compound, space group, system, functional, remark, result
MoFe2Ni, "I-4m2, tetragonal", -, DFT (r2SCAN), -, "relative change in magnetic moment per unit volumetric strain, (dM/M)/(dV/V) 1.53; bulk modulus B 199 GPa"
amorphous Al2HfO5, -, In_Hf center, hybrid DFT (HSE06), this method missed its lab check; a learned potential made the glass, "standard deviation of the site distribution of vertical levels for the 0 to -1 transition, referenced to the valence band top 0.46 eV; standard deviation of the site distribution of vertical levels for the -2 to -1 transition, referenced to the valence band top 0.86 eV; standard deviation of the site distribution of vertical levels for the -3 to -2 transition, referenced to the valence band top 0.47 eV"
gallium mononitride, -, (Cd_Ga–Sn_Ga) defect complex, DFT (r2SCAN), -, (+/0) level relative to the valence band maximum -0.10 eV
InPaV2O8, "I-4, tetragonal", -, DFT (r2SCAN), -, electron effective mass m* 20.00 m₀
LaRuIrB2, "I-4m2, tetragonal", -, DFT (PBEsol), -, bulk modulus K 134 GPa
RbPd2Se3, "R-3m, rhombohedral", -, r2SCAN+rVV10, -, energy above the ground-state hull 0.0 meV/atom; cohesive energy per atom 3.66 eV per atom; volumetric mass density 5.72 g/cm^3
CaTe3, Aea2, -, mTASK, -, electron effective mass m* 0.35 m₀
RbKTeF6, "P3, trigonal", -, hybrid DFT (HSE06), -, theoretical band gap 6.26 eV